r2SCAN gives Cu4ZnFeGe2S8 (space group Amm2) a m*_h,b of 1.4 m0, a hole effective mass along [001] of 1.4 m0 and a hole effective mass along [100] of 1.6 m0.
r²SCAN+U predicts that the lithium indium vanadium chloride LiInVCl6 (space group P-31c) has a m_h* (ab plane) of 11 m0 and a hole effective mass along [001] of 22 m0.
r²SCAN+rVV10 predicts that the strontium magnesium bromide SrMgBr4 (space group P2/m) has a hole effective mass m_h* at 3° from the (100) normal of 0.56 m0, a hole effective mass at 3° from the c axis of 3.1 m0 and a m*_h,b of 4.0 m0.
r²SCAN+rVV10 gives C16H14N6O (space group P-1) a m*_h,b of 7.9 m0.
r2SCAN predicts that intermetallic Hf3Au4Sn4 (space group I-42m) has a m_h* (ab plane) of 0.30 m0.
r2SCAN predicts that ordered Cs1.5Na0.5HgF4 (space group P-3m1) has a m_h* (ab plane) of 8.0 m0 and a hole effective mass along [001] of 30 m0.
r2SCAN gives AgSb(SO4)2 (space group R-3) a m_h* (ab plane) of 4.0 m0 and a hole effective mass along [001] of 4.9 m0.
r²SCAN+U gives FrNiAlF6 (space group Imma) a m*_h,b of 1.9 m0 and a hole effective mass along [001] of 45 m0.
r2SCAN gives Ag2HgTcF8 (space group P2/m) a m*_h,b of 2.5 m0 and an effective mass of holes at an angle of 8° to [101] of 31 m0.
r2SCAN predicts that the lithium cerium mercury selenide Li2CeHgSe4 (space group P2/m) has a m*_h (∥ [101]) of 0.35 m0, a m*_h,b of 1.1 m0 and a m*_h (∥ [10−1]) of 3.8 m0.
r²SCAN+rVV10 predicts that C5H13N3O5 (space group P2_1) has a hole effective mass along [100] of 29 m0 and a m*_h,b of 38 m0.
r²SCAN+U predicts that the calcium cobalt fluoride CaCoF4 (space group I4/mcm) has a m_h* (ab plane) of 19 m0.